First-principles data

1. rhombohedral MoZrSi$_2$ [R$\bar{3}$m]: DFT-PBEsol elastic Debye temperature 352.2 K